DFT results

1. ZnInSbSe [R3m]: r2SCAN+rVV10 magnetic moment 0.00 μB/formula unit
2. CuNbO2 [P-6m2]: r2SCAN+rVV10 magnetic moment 0.00 μB/formula unit